When Cu2BeSiTe4 [I-42m] (at 300 K) is calculated with r2SCAN+rVV10, the κL along a is 16 W m⁻¹ K⁻¹, the κL,b is 16 W m⁻¹ K⁻¹ and the lattice part of the thermal conductivity along c is 12 W m⁻¹ K⁻¹. We ran r2SCAN+rVV10 on matlockite-type BiOI (at a temperature of 300 K) and found that its κL is 2.7 W m⁻¹ K⁻¹, its isotopically pure lattice thermal conductivity is 2.7 W m⁻¹ K⁻¹, its κL at 100 nm grain size is 2.1 W m⁻¹ K⁻¹, its thermal diffusivity α (lattice only) is 1.7 mm²/s, its volumetric specific heat at constant volume is 1.55 MJ/(m³ K) and its anharmonic phonon linewidth as a percentage of phonon frequency (weighted by heat capacity) is 4.1. When RbMnF₄ [P2₁/c] (at a temperature of 300 K) is calculated with r2SCAN+U, the κL is 1.1 W m⁻¹ K⁻¹, the isotopically pure lattice thermal conductivity is 1.1 W m⁻¹ K⁻¹, the κL at 100 nm grain size is 1.0 W m⁻¹ K⁻¹, the thermal diffusivity α (lattice only) is 0.45 mm²/s, the volumetric specific heat at constant volume is 2.33 MJ/(m³ K) and the anharmonic phonon linewidth as a percentage of phonon frequency (weighted by heat capacity) is 5.5. We ran r2SCAN+rVV10 on InGeTe₃ [R-3] (at a temperature of 600 K) and found that its κL is 0.88 W m⁻¹ K⁻¹, its isotopically pure lattice thermal conductivity is 0.89 W m⁻¹ K⁻¹, its κL at 100 nm grain size is 0.72 W m⁻¹ K⁻¹, its thermal diffusivity α (lattice only) is 0.69 mm²/s, its volumetric specific heat at constant volume is 1.29 MJ/(m³ K) and its anharmonic phonon linewidth as a percentage of phonon frequency (weighted by heat capacity) is 6.0.